DFT results

crystal & space group & method & field gradient Vzz (Ag) [×10²¹ V/m²] & field gradient's asymmetry (Ag) & field gradient Vzz (Ru) [×10²¹ V/m²] & field gradient's asymmetry (Ru) & quadrupole coupling size (Ru) [MHz] & highest NQR line (Ru) [MHz] \\
\hline
AgBi2RuO6 & R3 & r2SCAN meta-GGA & 12.9 & 0.20 & 1.95 & 0.15 & 21.7 & 6.49 \\